Simulation summary

| crystal | symmetry | case | method | remark | result |
|---|---|---|---|---|---|
| Zn4Al3 | P63/m | neutral Zn-on-Al antisite, 28-atom cell | r2SCAN | - | density of states within about 0.4 eV of the Fermi level 0.334 states/eV per atom |
| Ca2Ti3O8 | C2/m | electrons | HSE06 + spin-orbit coupling | - | Seebeck coefficient at 600 K (doping 1e+18 per cm³) -740 μV/K; Seebeck coefficient at 600 K (doping 1e+19 per cm³) -542 μV/K; Seebeck coefficient at 600 K (doping 1e+20 per cm³) -347 μV/K; Seebeck coefficient at 600 K (doping 1e+21 per cm³) -167 μV/K |
| marcasite-type ruthenium diarsenide | - | holes | HSE06 + spin-orbit coupling | - | highest power factor over relaxation time (with a coefficient of at least 100 microvolt per K, 300 K) 22 ×10¹⁰ W/(m K² s) |
| MoO3 on ZrSSe | - | - | r2SCAN+rVV10 | unreliable, as it has next to no gap | binding energy 9.57 meV/Å² |
| Y2ScMg | P4mm | - | r2SCAN | - | resistivity times mean free path, ρλ (in the basal plane) 17.94 10⁻¹⁶ Ω m²; resistivity times mean free path, ρλ (along c) 19.92 10⁻¹⁶ Ω m² |
| Zn3BeTe4 | P-43m | absolute temperature 600 K | r2SCAN+rVV10 | - | lattice thermal conductivity 7.1 W/(m K); isotopically pure lattice thermal conductivity 7.3 W/(m K); lattice thermal conductivity in 100 nm grains 3.7 W/(m K); lattice thermal diffusivity 4.7 mm²/s; isochoric heat capacity 1.53 MJ/(m³ K); heat capacity weighted anharmonic linewidth percent of frequency 2.1 |
| CaRhSn2 | Cmcm | - | r2SCAN | - | nearest neighbours (Rh–Sn) 2.72 Å; nearest neighbours (Ca–Rh) 3.01 Å |
| InAuSb2 | Pmm2 | - | HSE06 | doubtful: the cells may differ in a second way, such as a distortion that only some of them made, so their differences needn't come from the stated change | lowest optical phonon at the zone centre (negative if imaginary) 40.25 cm⁻¹ |